Calculations on La4CuZn (space group P4/mmm) with r²SCAN yield a unit-cell volume (Z = 1) of 180.4 Å³.